{"compound": "Zr3Co2NiAl3", "space_group": "P-62m", "method": "r2SCAN meta-GGA", "zirconium electric field gradient (V_zz) [×10²¹ V/m²]": 4.92, "EFG asymmetry parameter η at the Zr site": 0.64, "magnitude of C_Q(Zr) [MHz]": 20.9, "max. NQR freq. (Zr) [MHz]": 5.87, "cobalt electric field gradient (V_zz) [×10²¹ V/m²]": 10.3, "EFG asymmetry parameter η at the Co site": 0.00}